Calculated properties

Pt5S (C2/m) by r2SCAN -> unit cell volume (12 atoms) 188.2 Å³, volume per atom 15.68 Å³
CdLi$_{4}$O$_{3}$ (No. 166) by r2SCAN -> volume of the conventional unit cell (hexagonal axes) 223.4 Å³, number of formula units Z 3
A15 SnTa$_{3}$ by r²SCAN+D3(BJ)+SOC -> unit cell volume (Z = 2) 146.3 Å³
As$_{2}$Cu$_{4}$K (No. 166) by PBE -> cell volume V (hexagonal axes, Z = 3) 389.1 Å³